r²SCAN gives MoFe3Si2 (space group P4/mmm, #123) a conventional cell volume (Z = 1) of 66.04 Å³ and a volume per atom of 11.01 Å³.

r2SCAN+D3(BJ) predicts that C12Br8N4S2 (space group C2/m, #12) has a conventional cell volume (Z = 2) of 962.5 Å³ and a volume per atom of 18.51 Å³.

r2SCAN+rVV10 gives NaScS2 (space group R-3m, #166) a conventional cell volume (hexagonal axes) of 238.0 Å³ and a number of formula units Z of 3.

r²SCAN predicts that ZnNi(CN)2 (space group P-4m2, #115) has a conventional cell volume of 72.54 Å³ and a number of formula units Z of 1.

MACE-MPA-0 (machine-learned potential) predicts that HfNbN (space group P3m1) has a conventional cell volume of 43.38 Å³ and a number of formula units Z of 1.

r2SCAN+D3(BJ)-ATM predicts that calcio-olivine (dicalcium silicate) has a conventional cell volume of 380.2 Å³ and a number of atoms in the cell of 28.

r2SCAN+rVV10 gives Li4Y3UTe8 (space group R-3m, #166) a conventional cell volume (hexagonal axes) of 1382 Å³ and a number of formula units Z of 3.

r2SCAN+rVV10 predicts that PbEuO2Cl (space group Cmcm, #63) has a conventional cell volume (20 atoms) of 373.0 Å³ and a volume per atom of 18.65 Å³.

SevenNet-0 (machine-learned potential) gives Ba2CoZnO2Se2 (space group P3m1) (remark: not the ground state) a conventional cell volume (Z = 1) of 193.8 Å³.

r²SCAN gives Ti4O (space group Pmmm, #47) a conventional cell volume of 211.8 Å³, a number of atoms in the cell of 15 and a volume per atom of 14.12 Å³.

r²SCAN gives ordered Ta0.25Nb0.75O2 (space group Cmmm, #65) a conventional cell volume (24 atoms) of 283.7 Å³.

HSE06+D3(BJ) predicts that P3Cl (space group Cmc21, #36) has a conventional cell volume (16 atoms) of 300.6 Å³ and a volume per atom of 18.79 Å³.

CHGNet 0.3.0 (machine-learned potential) gives Mo2WAl3O12 (space group C2/m, #12) a conventional cell volume of 379.4 Å³, a number of formula units Z of 2 and a volume per atom of 10.54 Å³.

rVV10 gives SrH2S2 (space group P-3m1, #164) a conventional cell volume (Z = 1) of 108.2 Å³.

TPSS predicts that Ga2AlN2Sb (space group P3m1) has a conventional cell volume (6 atoms) of 96.00 Å³.

r²SCAN predicts that HfTi3W4As8 (space group Cm, #8) has a conventional cell volume of 545.5 Å³ and a number of formula units Z of 2.

r2SCAN+rVV10 predicts that Sr3SnN (space group P-1, #2) has a conventional cell volume (10 atoms) of 297.4 Å³.

HSE gives Al2(BO3)F3 (space group R32) a conventional cell volume (hexagonal axes) of 256.8 Å³ and a number of formula units Z of 3.

r2SCAN+rVV10 gives YAuO2 (space group R-3m, #166) a conventional cell volume (hexagonal axes, 12 atoms) of 195.7 Å³ and a volume per atom of 16.31 Å³.

TM gives MgYInCu (space group F-43m) a conventional cell volume (16 atoms) of 327.7 Å³ and a volume per atom of 20.48 Å³.

MACE-MPA-0 (machine-learned potential) gives Ru2Al2Co (space group R3m, #160) a conventional cell volume (hexagonal axes) of 205.9 Å³ and a number of atoms in the cell of 15.

r²SCAN gives NiPd3S (space group R-3c, #167) a conventional cell volume (hexagonal axes, Z = 6) of 411.6 Å³ and a volume per atom of 13.72 Å³.

optB86b-vdW gives KAuO2 (potassium aurate) (space group C2/m, #12) a conventional cell volume of 133.0 Å³ and a number of atoms in the cell of 8.

GGA-PBEsol predicts that ErTlSe2 (space group R-3m, #166) has a conventional cell volume (hexagonal axes, 12 atoms) of 327.9 Å³.

r2SCAN0 predicts that orthorhombic perovskite NaOsO3 has a conventional cell volume (20 atoms) of 212.4 Å³ and a volume per atom of 10.62 Å³.

GGA-PBE predicts that CuAlS2 (copper aluminum disulfide) (space group Pnma, #62) has a conventional cell volume of 350.2 Å³ and a number of formula units Z of 4.

r²SCAN predicts that Hf4Cu3Sb (space group I4/mmm, #139) has a conventional cell volume (32 atoms) of 627.5 Å³.

r2SCAN+rVV10 predicts that (C4H4N2)(I2) (space group P-1, #2) has a conventional cell volume of 197.5 Å³ and a number of formula units Z of 1.

GGA-PBEsol predicts that Ba2Ir3Pt (space group C2/m, #12) has a conventional cell volume (Z = 4) of 479.3 Å³ and a volume per atom of 19.97 Å³.

r2SCAN+rVV10 gives Mg2PbAs2 (space group Pnma, #62) a conventional cell volume of 511.8 Å³ and a number of atoms in the cell of 20.

DFT-LDA predicts that CsAgPtCl6 (space group F-43m) has a conventional cell volume of 928.1 Å³ and a number of formula units Z of 4.

DFT-LDA gives NbMo3S6Se2 (space group P3m1, #156) a conventional cell volume of 213.5 Å³ and a number of formula units Z of 1.